Calculated properties

Formula & Space group & Functional & Remark & Result \\
\hline
Co3RuAl2 & P4mm & r2SCAN & another spin order may be lower & total magnetic moment 5.39 μB per formula unit \\
RbNaCO3 & P63/mmc & r2SCAN & - & magnetic moment 0.00 μB/formula unit \\
Ti2CuAl3 & R-3m & SCAN+rVV10 & - & total spin moment 1.91 μB per formula unit \\
YBiCu2S4 & P3m1 & PBEsol & - & total magnetic moment per formula unit 0.00 μB \\
Ca2C2Te & R-3m & r2SCAN & - & magnetic moment 0.00 μB/formula unit \\
TbNiSb2 & P4/nmm & r2SCAN & 4f moments left out & net magnetic moment 0.00 μB per formula unit \\
CaMgS2 & R-3m & r2SCAN & - & magnetic moment 0.00 μB per formula unit \\
inverse spinel magnesium ferrite & Imma & PBEsol & - & total magnetic moment 0.22 μB/formula unit \\